Crystal & Space group & Functional & Result \\
\hline
InWO₄ & P2₁/c, no. 14 & r2SCAN+U & rms displacement at 298 K (In, a) 0.072 Å; rms displacement at 298 K (In, b) 0.073 Å; rms displacement at 298 K (In, c) 0.065 Å; rms displacement at 298 K (W, a) 0.057 Å; rms displacement at 298 K (W, b) 0.058 Å; rms displacement at 298 K (W, c) 0.057 Å \\
K₃Fe₂Se₄ & Pnma, no. 62 & r2SCAN+rVV10 & rms displacement at 298 K (Se, a) 0.127 Å; rms displacement at 298 K (Se, b) 0.125 Å; rms displacement at 298 K (Se, c) 0.128 Å \\
BaMoO₃ & C222₁, no. 20 & r2SCAN+U & rms displacement at 298 K (O, a) 0.096 Å; rms displacement at 298 K (O, b) 0.098 Å; rms displacement at 298 K (O, c) 0.093 Å \\
Y₃(SeO₃)₄F & P6₃, no. 173 & r²SCAN & rms displacement at 298 K (F, c) 0.116 Å; rms displacement at 298 K (F, perpendicular to c) 0.100 Å \\
BaMgSn & Pnma & r²SCAN & rms displacement at 298 K (Ba, a) 0.110 Å; rms displacement at 298 K (Ba, b) 0.111 Å; rms displacement at 298 K (Ba, c) 0.129 Å; rms displacement at 298 K (Mg, a) 0.127 Å; rms displacement at 298 K (Mg, b) 0.118 Å; rms displacement at 298 K (Mg, c) 0.123 Å \\
Sr₂GaSiP & P2₁/m, no. 11 & r2SCAN+rVV10 & rms displacement at 298 K (Si, a) 0.111 Å; rms displacement at 298 K (Si, b) 0.092 Å; rms displacement at 298 K (Si, c) 0.123 Å; rms displacement at 298 K (P, a) 0.101 Å; rms displacement at 298 K (P, b) 0.101 Å; rms displacement at 298 K (P, c) 0.107 Å \\
YGaTeO₆ & P3̄1c, no. 163 & r²SCAN & rms displacement at 298 K (Y, c) 0.060 Å; rms displacement at 298 K (Y, perpendicular to c) 0.072 Å; rms displacement at 298 K (Ga, c) 0.077 Å; rms displacement at 298 K (Ga, perpendicular to c) 0.059 Å; rms displacement at 298 K (Te, c) 0.060 Å; rms displacement at 298 K (Te, perpendicular to c) 0.052 Å \\
Mg₂Ga₂Te₅ & P3̄m1, no. 164 & r2SCAN+rVV10 & rms displacement at 298 K (Mg, c) 0.141 Å; rms displacement at 298 K (Mg, perpendicular to c) 0.144 Å; rms displacement at 298 K (Ga, c) 0.124 Å; rms displacement at 298 K (Ga, perpendicular to c) 0.120 Å; rms displacement at 298 K (Te, c) 0.118 Å; rms displacement at 298 K (Te, perpendicular to c) 0.123 Å \\
Ag2Sc2ZrS6 & P-31m & r²SCAN & rms displacement at 298 K (S, c) 0.098 Å; rms displacement at 298 K (S, perpendicular to c) 0.091 Å \\
SrZr(PO₄)₂ & P1̄, no. 2 & r²SCAN & rms displacement at 298 K (Sr, a) 0.110 Å; rms displacement at 298 K (Sr, b) 0.083 Å; rms displacement at 298 K (Sr, c) 0.108 Å; rms displacement at 298 K (Zr, a) 0.065 Å; rms displacement at 298 K (Zr, b) 0.071 Å; rms displacement at 298 K (Zr, c) 0.070 Å \\
Sr₂Sn₃O₈ & C2/m, no. 12 & r²SCAN & rms displacement at 298 K (O, a) 0.084 Å; rms displacement at 298 K (O, b) 0.081 Å; rms displacement at 298 K (O, c) 0.082 Å \\
La₂ZnVO₆ & P2₁/c, no. 14 & r2SCAN+U & rms displacement at 298 K (La, a) 0.076 Å; rms displacement at 298 K (La, b) 0.079 Å; rms displacement at 298 K (La, c) 0.072 Å; rms displacement at 298 K (Zn, a) 0.073 Å; rms displacement at 298 K (Zn, b) 0.074 Å; rms displacement at 298 K (Zn, c) 0.071 Å \\
Al₃Te₃I & Pnma, no. 62 & r2SCAN+rVV10 & rms displacement at 298 K (Al, a) 0.139 Å; rms displacement at 298 K (Al, b) 0.124 Å; rms displacement at 298 K (Al, c) 0.132 Å; rms displacement at 298 K (Te, a) 0.141 Å; rms displacement at 298 K (Te, b) 0.116 Å; rms displacement at 298 K (Te, c) 0.126 Å \\
RbAgThSe₃ & Cmcm, no. 63 & r2SCAN+rVV10 & rms displacement at 298 K (Rb, a) 0.137 Å; rms displacement at 298 K (Rb, b) 0.133 Å; rms displacement at 298 K (Rb, c) 0.177 Å; rms displacement at 298 K (Ag, a) 0.131 Å; rms displacement at 298 K (Ag, b) 0.151 Å; rms displacement at 298 K (Ag, c) 0.111 Å \\
Ba₃BiO₃Cl₃ & Pnma, no. 62 & r2SCAN+rVV10 & rms displacement at 298 K (O, a) 0.114 Å; rms displacement at 298 K (O, b) 0.111 Å; rms displacement at 298 K (O, c) 0.140 Å; rms displacement at 298 K (Cl, a) 0.158 Å; rms displacement at 298 K (Cl, b) 0.159 Å; rms displacement at 298 K (Cl, c) 0.133 Å \\
BaSF & C2/m, no. 12 & r²SCAN & rms displacement at 298 K (Ba, a) 0.097 Å; rms displacement at 298 K (Ba, b) 0.098 Å; rms displacement at 298 K (Ba, c) 0.108 Å; rms displacement at 298 K (S, a) 0.115 Å; rms displacement at 298 K (S, b) 0.127 Å; rms displacement at 298 K (S, c) 0.120 Å \\
Ba2ZnSc(BO3)3 & P-1 & r²SCAN & rms displacement at 298 K (Sc, a) 0.078 Å; rms displacement at 298 K (Sc, b) 0.074 Å; rms displacement at 298 K (Sc, c) 0.069 Å; rms displacement at 298 K (B, a) 0.083 Å; rms displacement at 298 K (B, b) 0.083 Å; rms displacement at 298 K (B, c) 0.079 Å \\
NiFe₂(PO₄)₃ & R3̄c, no. 167 & r2SCAN+U & rms displacement at 298 K (Ni, c) 0.069 Å; rms displacement at 298 K (Ni, perpendicular to c) 0.086 Å; rms displacement at 298 K (Fe, c) 0.067 Å; rms displacement at 298 K (Fe, perpendicular to c) 0.075 Å; rms displacement at 298 K (P, c) 0.078 Å; rms displacement at 298 K (P, perpendicular to c) 0.066 Å \\
YAsS₄ & P1̄, no. 2 & r2SCAN+rVV10 & rms displacement at 298 K (Y, a) 0.101 Å; rms displacement at 298 K (Y, b) 0.114 Å; rms displacement at 298 K (Y, c) 0.143 Å; rms displacement at 298 K (As, a) 0.102 Å; rms displacement at 298 K (As, b) 0.108 Å; rms displacement at 298 K (As, c) 0.133 Å \\
HfNb3O6 & R-3 & r²SCAN & rms displacement at 298 K (Hf, c) 0.056 Å; rms displacement at 298 K (Hf, perpendicular to c) 0.056 Å; rms displacement at 298 K (Nb, c) 0.052 Å; rms displacement at 298 K (Nb, perpendicular to c) 0.055 Å; rms displacement at 298 K (O, c) 0.074 Å; rms displacement at 298 K (O, perpendicular to c) 0.074 Å \\
MgZnSe₂ & P3m1, no. 156 & r2SCAN+rVV10 & rms displacement at 298 K (Mg, c) 0.121 Å; rms displacement at 298 K (Mg, perpendicular to c) 0.122 Å; rms displacement at 298 K (Zn, c) 0.120 Å; rms displacement at 298 K (Zn, perpendicular to c) 0.120 Å; rms displacement at 298 K (Se, c) 0.106 Å; rms displacement at 298 K (Se, perpendicular to c) 0.109 Å \\
InSiSe₃ & P3̄1m, no. 162 & r2SCAN+rVV10 & rms displacement at 298 K (In, c) 0.153 Å; rms displacement at 298 K (In, perpendicular to c) 0.101 Å; rms displacement at 298 K (Si, c) 0.124 Å; rms displacement at 298 K (Si, perpendicular to c) 0.090 Å; rms displacement at 298 K (Se, c) 0.128 Å; rms displacement at 298 K (Se, perpendicular to c) 0.099 Å \\
MgAl₂SiN₄ & I4̄2m, no. 121 & r²SCAN & rms displacement at 298 K (N, c) 0.061 Å; rms displacement at 298 K (N, perpendicular to c) 0.059 Å \\
RbO₃ & P2₁/c, no. 14 & r²SCAN & rms displacement at 298 K (Rb, a) 0.158 Å; rms displacement at 298 K (Rb, b) 0.163 Å; rms displacement at 298 K (Rb, c) 0.163 Å; rms displacement at 298 K (O, a) 0.194 Å; rms displacement at 298 K (O, b) 0.198 Å; rms displacement at 298 K (O, c) 0.185 Å \\